Simulation summary

formula, space group, method, computed min. direct gap [eV]
scandium aluminum nitride (ScAlN2), P-4m2, GW (G₀W₀@PBE), 4.183